First-principles data

tetragonal V$_4$MoAl (P4/mmm, #123) was studied in PET-MAD-S 1.6 (machine-learned potential), where its volume of the unit cell equals 84.50 Å³ and its number of formula units Z equals 1.